{"formula": "B2 cobalt monoaluminide", "sg": "Pm-3m", "case": "+0.75% isotropic strain within the (111) plane", "xc": "DFT (LDA)", "electronic density of states near the Fermi level (within about 0.2 eV) [states/eV per atom]": 0.444, "mean carrier speed at the Fermi energy [10⁵ m/s]": 3.188, "total energy per atom referenced to zero strain [meV atom⁻¹]": 1.670, "average of the two in-plane principal stresses (tension taken as positive) [GPa]": 3.485}
{"formula": "B2 ruthenium monoaluminide", "sg": "Pm-3m", "xc": "DFT-r2SCAN", "magnetization M [μB/atom]": 0.00}
{"formula": "RbCrI2F2", "sg": "P4/mmm", "xc": "r2SCAN with spin-orbit coupling, self-consistent", "MAE per unit volume K in r2SCAN with self-consistent spin-orbit coupling [MJ/m³]": -0.20, "self-consistent r2SCAN magnetic anisotropy energy per magnetic atom [meV]": -0.187}
{"formula": "Pb7Te2Cl10", "sg": "Pm", "xc": "DFT-PBE", "calculated VBM–CBM gap [eV]": 1.73}